Simulation summary

Task: estimate the r²SCAN result for MgCdS2 (Cm).
Answer: volume of the conventional unit cell 383.5 Å³ and number of atoms in the cell 16